DFT results

We ran DFT (r2SCAN) on cesium lanthanum ruthenium telluride (CsLa2RuTe2) (space group P-3m1) (remark: the magnetic order is undecided) and found that its magnetic moment per formula unit is 1.00 μB.